r²SCAN gives YGaAl₂N₄ [Cm, No. 8] a mean distance d_avg of the 4 nearest atoms from the Y site of 2.169 angstrom.